Within GGA-PBEsol, hcp Ag (space group P63/mmc) (at 3 GPa) is found to have a D(E) averaged from about 0.2 eV below to about 0.2 eV above E_F of 0.278 states/eV per atom, a Fermi-surface average of v_F of 13.34 10⁵ m/s, an isotropically averaged Drude plasma energy of 9.168 eV, an in-plane Drude plasma frequency of 9.179 eV, a c-axis Drude plasma frequency of 9.144 eV and a direction-averaged ρλ of 8.047 10⁻¹⁶ Ω m². Experimentally, Ag (Fm-3m) at ambient pressure has a plasma energy of 9.17 eV (Drude fit to measured dielectric function), a plasma energy of 9.1 eV (Drude model parameter) and a plasma energy of 9 eV.

Within GGA-PBEsol, face-centered cubic Ti (biaxial ε_∥ = +0.8%, (111) plane) is found to have a calculated energy gap of 0.00 eV. As measured, unstrained Ti (P63/mmc) has a band gap of 0 eV (a metal, no gap).